DFT results

Mg3BN3 [P4/mmm], at 10 GPa by PET-OMAD-S (machine-learned potential) => lowest zone-center optical phonon frequency (negative if imaginary) 157.1 1/cm, directionally averaged linear coefficient of thermal expansion (CTE) at 300 K 6.229 ppm/K, linear thermal expansivity normal to the c-axis at 300 K 7.853 ppm/K, c-axis coefficient of thermal expansion (CTE) at 300 K 2.982 ppm/K, Grüneisen constant γ at 300 K 1.066, heat capacity Cp at 300 K 119.42 J/(mol K)
Ca3Pd2Sn4 [C2/m] by r2SCAN => energy above the convex hull 25 meV/atom, cohesive energy per atom 3.78 eV/atom, N(EF) 0.45 per eV per atom, bare linear specific-heat coefficient γb 9.54 mJ/(mol K²), density ρ 5.90 g/cm³, formation enthalpy with spin-orbit coupling -0.728 eV/atom
InGa2AlAs4 [I-4] by PET-OMAD-S (machine-learned potential) => lowest zone-center optical phonon frequency (negative if imaginary) 60.47 1/cm, directionally averaged linear coefficient of thermal expansion (CTE) at 300 K 5.277 ppm/K, Grüneisen constant γ at 300 K 0.605, heat capacity Cp at 300 K 186.16 J/(mol K), standard entropy at 298.15 K 272.96 J/(mol K)
Zr3Zn4Al2 [C2/m] by r2SCAN => energy above the convex hull 12 meV/atom, cohesive energy per atom 3.81 eV/atom, N(EF) 0.42 per eV per atom, bare linear specific-heat coefficient γb 8.82 mJ/(mol K²), density ρ 6.28 g/cm³
Ba2NiI [P21/m], on the lattice of Sr2NiI by PBEsol+DMFT => Sommerfeld constant 5.772 mJ/(mol K²)
CoNi4 [C2/m] by PBEsol+DMFT => Sommerfeld constant 87.55 mJ/(mol K²)
Zr3NiSb7 [Pnma] by r2SCAN => energy above the convex hull 14 meV/atom, cohesive energy per atom 4.15 eV/atom, N(EF) 0.27 per eV per atom, bare linear specific-heat coefficient γb 7.0 mJ/(mol K²), density ρ 7.82 g/cm³, formation enthalpy with spin-orbit coupling -0.559 eV/atom
Na2Cr3Te2Se4 [C2/m] by r2SCAN => energy above the convex hull 42 meV/atom, cohesive energy per atom 3.35 eV/atom, N(EF) 0.25 per eV per atom, bare linear specific-heat coefficient γb 6.5 mJ/(mol K²), density ρ 4.94 g/cm³, formation enthalpy with spin-orbit coupling -0.867 eV/atom